DFT results

Within HSE06, Mg on C's site next to Sn on C's site in C [Fd-3m] is found to have a binding energy (positive if they attract) (Mg_C(+1) + Sn_C(0) + h⁺ → Mg_C–Sn_C(+2)) of 4.88 eV, a binding energy (positive if they attract) (Mg_C(+1) + Sn_C(0) → Mg_C–Sn_C(+1)) of 4.82 eV, a binding energy (positive if they attract) (Mg_C(0) + Sn_C(0) → Mg_C–Sn_C(0)) of 5.36 eV, a binding energy (positive if they attract) (Mg_C(-1) + Sn_C(0) → Mg_C–Sn_C(-1)) of 2.69 eV and a binding energy (positive if they attract) (Mg_C(-2) + Sn_C(0) → Mg_C–Sn_C(-2)) of 0.43 eV. AgMnF4·4H2O [P2_1/m] was studied in r²SCAN+U+rVV10, where its Curie Weiss temperature equals 4.8 K. Within r²SCAN+rVV10 shifted to the HSE06 gap, ordered Cs1.5Rb0.5TlH3 [P-3m1] is found to have a refractive index at 589 nm (across c) of 2.28 and a refractive index at 589 nm (along c) of 2.23. Within r²SCAN+rVV10, LaTeCl [Pnma] is found to have an electron density of states mass of 0.54 m_e, an effective density of conduction states at 300 K of 9.9e+18 per cm³, a distance to the next conduction band of 0.70 eV, a hole mass of 0.93 m_e, a hole density of states mass of 1.1 m_e and an effective density of valence states at 300 K of 2.9e+19 per cm³. Within r2SCAN, Ca2ZnAl7 [P-4m2] is found to have an interband ε2 (0.5 eV) of 36, an interband ε2 (0.75 eV) of 30, an interband ε2 (1 eV) of 23, an interband ε2 (1.25 eV) of 22, an interband ε2 (1.5 eV) of 22 and an interband ε2 (2 eV) of 36. Within r2SCAN, Sr2Rh3As2 [C2/m] is found to have an elastic constant (C11) of 123 GPa, an elastic constant (C12) of 46.3 GPa, an elastic constant (C13) of 40.5 GPa, an elastic constant (C22) of 135 GPa, an elastic constant (C23) of 68.3 GPa and an elastic constant (C33) of 146 GPa. Within HSE06 + spin-orbit coupling, positive charge carriers (holes) in Y2MgPtO6 [P2_1/c] is found to have a Seebeck coefficient at 900 K (doping 1e+18 per cm³) of 764 μV/K, a Seebeck coefficient at 900 K (doping 1e+19 per cm³) of 566 μV/K, a Seebeck coefficient at 900 K (doping 1e+20 per cm³) of 369 μV/K and a Seebeck coefficient at 900 K (doping 1e+21 per cm³) of 180 μV/K. Within r²SCAN+rVV10, TbIrIn [P-62m] is found to have a bulk modulus of 125 GPa. Within PET-OMat-S (machine-learned potential), ordered SnS0.2Se0.8 [I4/m] is found to have a lowest optical phonon at the zone centre (negative if imaginary) of -73.94 cm⁻¹. MoTeS [R3m] was studied in r²SCAN+rVV10, where its shear modulus equals 36.6 GPa, its Young's modulus equals 88.7 GPa, its Poisson ratio equals 0.21, its density equals 6.65 g/cm³, its hydrostatic bulk modulus equals 41.1 GPa and its universal anisotropy index equals 2.7. a monoclinic NiWO4(011) slab (O-terminated, with Ni beneath, from the bulk band edges) was studied in r²SCAN+U, where its surface ionization energy equals 6.66 eV. a film of trigonal SnSe2(0001) on tetragonal SrTiN2(001) was studied in r²SCAN+rVV10, where its work of separation equals 0.631 J/m², its shortest distance across equals 3.15 Å and its interface dipole equals 2.58 eV.